DFT results

NaMgMnF6 [C2/c] was studied in PBE+U, where its cell volume V equals 439.6 Å³ and its number of atoms in the cell equals 36.
the aluminum zirconium carbide Al4Zr3C6 [R-3m] was studied in PBEsol, where its cell volume V (hexagonal axes) equals 468.2 Å³ and its number of formula units Z equals 3.